* Mg4Ir2GaSi (P-6m2): DFT-r2SCAN Fermi-level density of states 0.49 per eV per atom
* GaCuRu<sub>2</sub>Sc<sub>4</sub> (No. 166): DFT-r2SCAN Fermi-level density of states 0.51 per eV per atom
* La<sub>6</sub>GeAs<sub>3</sub>P<sub>2</sub> (No. 12): r2SCAN+rVV10 Fermi-level density of states 0.47 per eV per atom
* Tl3Mn2Se4 (C2/c): r2SCAN+rVV10 Fermi-level density of states 0.24 per eV per atom
* ScRuRh2B (P4/mmm): DFT-r2SCAN Fermi-level density of states 0.45 per eV per atom
* SnScO<sub>2</sub> (No. 166): DFT-r2SCAN Fermi-level density of states 0.10 per eV per atom
* Cu2Ag3Au8 (P2/m): DFT-r2SCAN Fermi-level density of states 0.25 per eV per atom
* ZnLa<sub>2</sub>P (No. 63): r2SCAN+rVV10 Fermi-level density of states 0.77 per eV per atom